Crystal	Space group	Method	Result
PrTl₂	#65	r2SCAN, quasi-harmonic to first order	α_V/3 at 300 K (r2SCAN) 19.0 ppm/°C; mode-averaged Grüneisen parameter at 300 K calculated with the r²SCAN functional 1.99; (∂P/∂T)_V at 300 K (r2SCAN) 2.86 MPa/K
Cu₂Al₃	#164	r2SCAN, quasi-harmonic to first order	α_V/3 at 300 K (r2SCAN) 14.1 ppm/°C; r²SCAN mean coefficient of linear thermal expansion (CLTE) between 300 and 1000 K 15.2 ppm/°C; mode-averaged Grüneisen parameter at 300 K calculated with the r²SCAN functional 1.86; (∂P/∂T)_V at 300 K (r2SCAN) 4.78 MPa/K